Simulation summary

[HSE06] BaSrCaMoO6 (space group F-43m): theoretical minimum direct band gap = 3.50 eV
[HSE06] NaLiReCl6 (space group P-31c): theoretical minimum direct band gap = 3.05 eV
[HSE06] Ag2MgGeTe4 (space group I-4): theoretical minimum direct band gap = 1.11 eV
[HSE06] RbLiCuBr4 (space group P-1): theoretical minimum direct band gap = 2.11 eV
[HSE06] LiMn3Ti2O10 (space group P1): theoretical minimum direct band gap = 3.49 eV
[HSE06] Sr2SBr2 (space group P-3m1): theoretical minimum direct band gap = 5.00 eV, theoretical SOC-corrected band gap = 4.49 eV
[HSE06] CdZn2S3 (space group Cc): theoretical minimum direct band gap = 2.87 eV
[r2SCANh] GaGeO3 (space group P-31m): theoretical minimum direct band gap = 4.03 eV, theoretical SOC-corrected band gap = 3.92 eV, calculated density = 5.13 g cm⁻³, energy above the lowest-energy combination of other phases = 45 meV atom⁻¹
[HSE06] YSbO4 (space group I41/a): theoretical minimum direct band gap = 4.43 eV, theoretical SOC-corrected band gap = 4.43 eV, theoretical direct band gap with SOC = 4.43 eV
[r²SCAN] MnRh5S8 (space group F-43m): theoretical minimum direct band gap = 0.37 eV
[HSE06] C7H7CuINO2 (space group P21/c): theoretical minimum direct band gap = 1.97 eV, theoretical SOC-corrected band gap = 1.91 eV, theoretical direct band gap with SOC = 1.91 eV
[HSE06] ZrTeSe2 (space group Pmn21): theoretical minimum direct band gap = 1.09 eV, theoretical SOC-corrected band gap = 0.76 eV
[HSE06] Ba3Gd4O9 (space group R3): theoretical minimum direct band gap = 4.58 eV
[GW (G0W0 from r2SCAN)] tetragonal scheelite BiVO4: theoretical minimum direct band gap = 3.57 eV, quasiparticle renormalization factor Z at the VBM = 0.75, quasi-particle pole strength at the conduction band bottom = 0.73, theoretical SOC-corrected band gap = 3.36 eV, theoretical direct band gap with SOC = 3.43 eV
[r2SCAN+U] orthorhombic BiFeO3: theoretical minimum direct band gap = 2.25 eV
[HSE06] SmCoO3 (space group Pnma) (remark: 4f levels left out): theoretical minimum direct band gap = 3.03 eV